GGA-PBEsol run on Pb3ZnGe5O14 [C2] finished: unit cell volume = 617.3 Å³, number of atoms in the cell = 46
GGA-PBEsol run on SnCdSSe [Pmmn] finished: unit cell volume (8 atoms) = 184.6 Å³
MACE-MPA-0 (machine-learned potential) run on LiNa2AgO2 [C2/c] finished: cell volume V = 369.2 Å³, number of formula units Z = 4, volume per atom = 15.38 Å³
GGA-PBEsol run on H4Pb2CuO4Br2 [P4mm] finished: unit-cell volume (13 atoms) = 199.4 Å³